Calculated properties

With r2SCAN meta-GGA, we obtain for In3 N7 Sc4 (C2/m) a unit cell volume (28 atoms) of 333.7 Å³.
With r2SCAN+rVV10, we obtain for Co2Ge (Pnma) a unit cell volume of 134.6 Å³, a number of formula units Z of 4 and a volume per atom of 11.22 Å³.
With r2SCAN meta-GGA, we obtain for Cu3In7Sn2S16 (Pmm2) a cell volume of 601.2 Å³, a number of atoms in the cell of 28 and a volume per atom of 21.47 Å³.
With r2SCAN meta-GGA, we obtain for Au1 P1 S1 (Pnma) a conventional cell volume (12 atoms) of 259.4 Å³.
With GGA-PBEsol, we obtain for Cu3 Sb1 Te4 (I-42m) a volume of the unit cell of 434.5 Å³ and a number of formula units Z of 2.
Calculations on B1 Cl2 O3 Rb1 Zn2 (R32) with vdW-DF3-opt1 yield a volume of the conventional unit cell (hexagonal axes) of 567.9 Å³ and a number of atoms in the cell of 27.
Calculations on S4 Sr1 Tl2 Zn2 (C2/m) with vdW-DF2 yield a unit cell volume of 510.0 Å³ and a number of atoms in the cell of 18.
With r2SCAN meta-GGA, we obtain for ordered CdSe0.5Te0.5 (P4/mmm) a conventional cell volume (4 atoms) of 102.7 Å³.
Calculations on Pd1 Si1 Zr1 (P-62m) with r2SCAN meta-GGA yield a volume of the conventional unit cell of 148.3 Å³ and a number of atoms in the cell of 9.
With GGA-PBE, we obtain for NbMoB4 (P6/mmm) a cell volume V of 54.18 Å³ and a number of atoms in the cell of 6.
With GGA-PBE, we obtain for Hf1 O2 Pb1 S1 (P4/mmm) a unit cell volume of 88.56 Å³, a number of atoms in the cell of 5 and a volume per atom of 17.71 Å³.
Calculations on La5Pd2Pt5 (C2/m) with r2SCAN meta-GGA yield a unit cell volume (24 atoms) of 573.6 Å³ and a volume per atom of 23.90 Å³.
Calculations on Zn3AlCrN4 (R3m) with r2SCAN meta-GGA yield a cell volume V (hexagonal axes, 27 atoms) of 318.9 Å³ and a volume per atom of 11.81 Å³.
Calculations on Ga1 I6 W1 (F-43m) with HSE06 hybrid DFT yield a unit cell volume (Z = 4) of 1372 Å³.
With r2SCAN meta-GGA, we obtain for Ca2Ni3ZnGe4 (P-4m2) a volume of the conventional unit cell (Z = 1) of 166.3 Å³ and a volume per atom of 16.63 Å³.
With SevenNet-l3i5 (machine-learned potential), we obtain for cubic Ba2BiTaO6 (Fm-3m) a cell volume V (40 atoms) of 656.1 Å³.
With HSE06 hybrid DFT, we obtain for Hf1 Mo1 N1 (P4/nmm) a volume of the conventional unit cell (Z = 2) of 78.27 Å³.
Calculations on Ba2 H3 I1 (P-3m1) with HSE06 hybrid DFT yield a conventional cell volume (6 atoms) of 142.2 Å³.
Calculations on Hf1 Lu1 O4 Rb1 (P21/c) with HSEsol yield a volume of the conventional unit cell of 781.2 Å³ and a number of formula units Z of 8.
With r2SCAN meta-GGA, we obtain for Mg2PtSb (F-43m) a volume of the unit cell of 307.0 Å³ and a number of formula units Z of 4.
Calculations on α-silver gallium oxide (R-3m) with r2SCAN+D4 yield a cell volume V (hexagonal axes) of 142.1 Å³ and a number of formula units Z of 3.
With r2SCAN meta-GGA, we obtain for B1 Bi2 In1 (R3m) a unit cell volume (hexagonal axes, Z = 3) of 328.6 Å³.
With vdW-DF3-opt2, we obtain for Cs2 Mg1 Se8 Sn3 (P212121) a unit cell volume of 1832 Å³ and a number of formula units Z of 4.
With r2SCAN+U, we obtain for Cs1 F6 Hg1 Ni1 (Imma) a conventional cell volume (Z = 4) of 579.2 Å³.
With PET-MAD-S 1.6 (machine-learned potential), we obtain for Au1 Bi1 Ca1 (P63mc) a volume of the conventional unit cell of 157.4 Å³, a number of atoms in the cell of 6 and a volume per atom of 26.24 Å³.
Calculations on Cs2 Ni1 P2 (Cmcm) with r2SCAN+rVV10 yield a unit cell volume (20 atoms) of 582.6 Å³.
Calculations on Cd2 Mg1 S1 Se1 Te1 (Cm) with GGA-PBEsol yield a conventional cell volume (Z = 2) of 338.4 Å³ and a volume per atom of 28.20 Å³.
Calculations on Ir1 Nb2 Ru5 (Amm2) with PET-MAD-S 1.6 (machine-learned potential) yield a unit-cell volume (16 atoms) of 233.1 Å³.
With GGA-PBEsol, we obtain for Ta3Li2 (I4/mmm) a unit cell volume (Z = 2) of 171.3 Å³.
With SG4, we obtain for Ag1 Al2 Cu3 Ni2 (R3m) a volume of the unit cell (hexagonal axes, Z = 3) of 296.5 Å³.
Calculations on C15 NbCo2 with GGA-PBEsol yield a unit-cell volume (Z = 8) of 293.5 Å³.
Calculations on Ge1 Si3 (R-3m) with GGA-PBEsol yield a conventional cell volume (hexagonal axes) of 495.2 Å³, a number of formula units Z of 6 and a volume per atom of 20.64 Å³.